Simulation summary

Calculations on n-type carriers in Sr2PbO4 (strontium orthoplumbate) [Pbam] with r²SCAN + SOC yield a 900 K Seebeck coefficient when doped to 1e+18 carriers per cubic centimeter of -525 μV/K, a 900 K Seebeck coefficient when doped to 1e+19 carriers per cubic centimeter of -328 μV/K and a 900 K Seebeck coefficient when doped to 1e+20 carriers per cubic centimeter of -150 μV/K.